We ran PET-MAD-S 1.6 (machine-learned potential) on Ga2S2Se (Imm2) and found that its conventional cell volume (10 atoms) is 228.9 Å³.
We ran GGA-PBEsol on PdNi7 (C2/m) and found that its unit-cell volume (16 atoms) is 175.7 Å³.